Calculated properties

- palladium tin silicide Pd2SnSi (#31): r²SCAN density of states at the Fermi energy including spin-orbit interaction 0.26 per eV per atom
- intermetallic Ca2LaNiPt8 (#166): r²SCAN density of states at the Fermi energy including spin-orbit interaction 0.63 per eV per atom, cohesion energy calculated with SO coupling 5.31 eV atom⁻¹
- Fe6PdPt3 (P21/m): r²SCAN density of states at the Fermi energy including spin-orbit interaction 0.54 per eV per atom
- intermetallic TiTaAl2 (#123): r²SCAN density of states at the Fermi energy including spin-orbit interaction 0.53 per eV per atom, cohesion energy calculated with SO coupling 5.20 eV atom⁻¹
- platinum telluride Pt2Te3 (#167): r²SCAN+rVV10 density of states at the Fermi energy including spin-orbit interaction 0.47 per eV per atom
- scandium vanadium telluride Sc6VTe2 (#189): r²SCAN density of states at the Fermi energy including spin-orbit interaction 0.57 per eV per atom
- intermetallic Ca3PdPt8 (#166): r²SCAN density of states at the Fermi energy including spin-orbit interaction 0.62 per eV per atom
- rhodium platinum germanide RhPtGe (#216): r²SCAN density of states at the Fermi energy including spin-orbit interaction 0.35 per eV per atom
- CaYIrAg (P4mm): r²SCAN density of states at the Fermi energy including spin-orbit interaction 0.57 per eV per atom
- Hf8C3N3S2 (#164): r²SCAN density of states at the Fermi energy including spin-orbit interaction 0.26 per eV per atom, cohesion energy calculated with SO coupling 7.22 eV atom⁻¹
- Pd7BiTe2 (I4/mmm): r²SCAN density of states at the Fermi energy including spin-orbit interaction 0.44 per eV per atom
- rhodium bismuth telluride RhBi4Te (#15): r²SCAN+rVV10 density of states at the Fermi energy including spin-orbit interaction 0.47 per eV per atom